Calculated properties

At the r2SCAN level, Ir1 P1 Sn1 [P21/c] shows a tin electric field gradient (Vzz) of 16.8 ×10²¹ V/m², an asymmetry parameter η of the Sn EFG tensor of 0.24, a phosphorus electric field gradient (Vzz) of -3.76 ×10²¹ V/m² and an asymmetry parameter η of the P EFG tensor of 0.45.
According to r²SCAN+rVV10, GaAlF4 [C2/m] has a gallium electric field gradient (Vzz) of -6.56 ×10²¹ V/m², an asymmetry parameter η of the Ga EFG tensor of 0.87, a magnitude of CQ(Ga) of 27.1 MHz, a highest pure quadrupole resonance frequency of gallium of 15.2 MHz, an aluminum electric field gradient (Vzz) of -1.64 ×10²¹ V/m² and an asymmetry parameter η of the Al EFG tensor of 0.30.
At the r2SCAN level, Ga1 Lu1 Pt1 [Pnma] shows a lutetium electric field gradient (Vzz) of 6.39 ×10²¹ V/m², an asymmetry parameter η of the Lu EFG tensor of 0.34, a magnitude of CQ(Lu) of 539 MHz, a highest pure quadrupole resonance frequency of lutetium of 114 MHz, a gallium electric field gradient (Vzz) of 8.85 ×10²¹ V/m² and an asymmetry parameter η of the Ga EFG tensor of 0.14.
According to r2SCAN, Ag1 F6 K1 Rb2 [I4/m] has a rubidium electric field gradient (Vzz) of -3.86 ×10²¹ V/m², an asymmetry parameter η of the Rb EFG tensor of 0.00, a magnitude of CQ(Rb) of 12.4 MHz, a highest pure quadrupole resonance frequency of rubidium of 6.22 MHz, a potassium electric field gradient (Vzz) of 0.30 ×10²¹ V/m² and an asymmetry parameter η of the K EFG tensor of 0.01.